{"formula": "trigonal AlScMg2Se5", "sg": "P3m1, trigonal", "xc": "PBEsol, on the structure from r2SCAN+rVV10, of the electrons alone", "n_PBEsol": 2.665, "PBEsol birefringence": 0.187}